First-principles data

La2LiO6V (P-1) by r²SCAN => upper limit of the phonon spectrum 947 cm^-1, highest zone-centre LO frequency 947 cm^-1, arithmetic mean of the phonon frequencies 352 cm^-1, T_D derived from the average phonon frequency 676 K, largest phonon band gap 194 cm^-1, vibrational energy at 0 K 65.5 meV per atom
AsGaOSr (P63mc), 300 K by r²SCAN => 50% quantile of the κ_L-weighted phonon frequency distribution 71 cm^-1, 90% quantile of the κ_L-weighted phonon frequency distribution 139 cm^-1
Ba2O6PdTe (C2/m) by r²SCAN => logarithmic volume derivative of the magnetic moment 0.11, bulk modulus 103 GPa
F6Na2Np (P321) by r²SCAN+U => minimum Np–F interatomic distance 2.23 Å, minimum Na–F interatomic distance 2.27 Å